Task: estimate the HSE06 result for CaPb2Cl6 [#136].
Answer: calculated minimum direct band gap 4.64 eV, calculated band gap with SOC 3.78 eV and calculated smallest same-k valence-to-conduction gap with SOC 3.94 eV

Task: estimate the HSE06 result for the point defect Ti_i in Ba2TiO4 (dibarium titanate) [#14].
Answer: FWHM at 300 K of the luminescence from electron capture by a centre of charge +4 0.70 eV

Task: estimate the HSE06 with spin–orbit coupling result for Ba2SrCa3Te6 [#12].
Answer: intrinsic carrier conc. (T = 900 K) 3.7e+14 cm^-3

Task: estimate the r²SCAN result for Ba2MgAg3Al4 [#115].
Answer: Ba 5d PDOS at E_F (states/eV/Ba atom) 0.81, Ag 4d PDOS at E_F (states/eV/Ag atom) 0.069 and Al 3p PDOS at E_F (states/eV/Al atom) 0.93

Task: estimate the r²SCAN result for TaNbO4 [#80].
Answer: mean atomic volume 12 Å^3/atom

Q: What does r²SCAN give for Y3Cu4Ge4 [Immm]?
A: The Tc with μ* = 0.10 is 0.00 K and the Tc with μ* = 0.16 is 0.00 K.

Task: estimate the r2SCAN+U+rVV10 result for RbTi2Br6 [C2/m].
Answer: energy above the hull (EAH) 37 meV atom⁻¹ and mass density 3.62 g/cm³

Q: What does r²SCAN give for Pm6ZnSi2S14 [P3]?
A: The DOS effective mass m_d* of the conduction band is 1.3 mₑ, the effective density of states in the conduction band at 300 K is 3.7e+19 cm^-3, the spacing of the two lowest CBs is 0.52 eV, the effective mass (holes) is 3.0 mₑ, the density-of-states mass m_d* for holes is 5.7 mₑ and the N_V (300 K) is 3.4e+20 cm^-3.

Q: What does HSE06 with spin–orbit coupling give for Li4SrP2 [#166]?
A: The a-axis Seebeck coefficient α_a (undoped, T = 900 K) is 46 uV/K and the intrinsic Seebeck coefficient along the c axis at 900 K is -750 uV/K.

Q: What does r2SCAN+rVV10 give for SrPt2SnBi [#11]?
A: The electric field gradient V_zz at Sr is 3.28 ×10²¹ V/m², the Sr-site field-gradient asymmetry parameter is 0.69, the absolute value of the nuclear quadrupole coupling constant of strontium is 24.2 MHz, the highest zero-field quadrupole resonance frequency of the Sr nuclei is 3.88 MHz, the electric field gradient V_zz at Sn is -7.43 ×10²¹ V/m² and the Sn-site field-gradient asymmetry parameter is 0.44.

Q: What does r²SCAN give for TaNiRuZn [#216]?
A: The average Bader volume of Ta is 13.3 Å3, the average Bader volume of Ni is 12.9 Å3, the average Bader volume of Ru is 17.7 Å3 and the average Bader volume of Zn is 11.4 Å3.

Task: estimate the r²SCAN result for the (1 0 1) face of GdCoC [#131].
Answer: E_surf 1.7 J/m²